| compound | space group | functional | remark | B/G | speed of longitudinal sound waves [km s⁻¹] | speed of sound (transverse waves) [km s⁻¹] | Debye-averaged speed of sound [km s⁻¹] | Debye characteristic temperature [K] | glass limit of κ_lat [W/(m·K)] |
|---|---|---|---|---|---|---|---|---|---|
| BaRh₆Ga₁₂ | R3̄m, #166 | DFT-r2SCAN | metallic, and in good metals electrons carry most of the heat | 2.36 | 4.62 | 2.40 | 2.69 | 311 | 0.79 |
| Y4TeSe3 | P63/mmc | r2SCAN+rVV10 | metallic, and in good metals electrons carry most of the heat | 2.19 | 4.67 | 2.49 | 2.78 | 283 | 0.63 |
| Ca₂SnBi₂ | P6₃/mmc, #194 | r2SCAN+rVV10 | metallic, and in good metals electrons carry most of the heat | 3.15 | 2.90 | 1.37 | 1.54 | 145 | 0.31 |
| V4AuZnC2 | P-6m2 | DFT-r2SCAN | metallic, and in good metals electrons carry most of the heat | 1.78 | 6.24 | 3.54 | 3.93 | 510 | 1.4 |
| Co₂AuS₄ | Fd3̄m, #227 | DFT-r2SCAN | metallic, and in good metals electrons carry most of the heat | 3.26 | 5.15 | 2.40 | 2.71 | 319 | 0.87 |
| NaCaBeSi₂O₆F | P2₁2₁2₁, #19 | DFT-r2SCAN | - | 1.78 | 7.74 | 4.38 | 4.88 | 647 | 1.8 |
| Ba5Ga2Al3Ge | P-6m2 | DFT-r2SCAN | metallic, and in good metals electrons carry most of the heat | 1.58 | 3.63 | 2.13 | 2.36 | 225 | 0.45 |
| TlMnF₄ | C2/c, #15 | r2SCAN+U | - | 2.33 | 3.11 | 1.62 | 1.82 | 219 | 0.58 |
| HfZr₂TiCu₂ | P4mm, #99 | DFT-r2SCAN | metallic, and in good metals electrons carry most of the heat | 2.37 | 4.79 | 2.49 | 2.79 | 316 | 0.79 |
| AgCuCrF₆ | C2/c, #15 | r2SCAN+U | - | 3.06 | 4.00 | 1.91 | 2.15 | 267 | 0.76 |
| C16H10CdN6S2 | P-1 | r2SCAN+rVV10 | - | 1.98 | 4.20 | 2.31 | 2.57 | 345 | 0.99 |
| Fe₃Co₄Ga | P4/mmm, #123 | DFT-r2SCAN | metallic, and in good metals electrons carry most of the heat | 1.79 | 6.47 | 3.66 | 4.07 | 537 | 1.5 |
| CaLa2Pd2 | P4/mbm | DFT-r2SCAN | metallic, and in good metals electrons carry most of the heat | 5.12 | 3.27 | 1.29 | 1.46 | 145 | 0.36 |
| La₂Pd₂Cu | Immm, #71 | DFT-r2SCAN | metallic, and in good metals electrons carry most of the heat | 4.59 | 3.59 | 1.47 | 1.67 | 177 | 0.46 |
| SrYAgF6 | P-31c | DFT-r2SCAN | - | 3.69 | 4.14 | 1.85 | 2.08 | 239 | 0.64 |
| CaZn₂GaGe | Imm2, #44 | DFT-r2SCAN | metallic, and in good metals electrons carry most of the heat | 1.51 | 4.75 | 2.82 | 3.12 | 349 | 0.82 |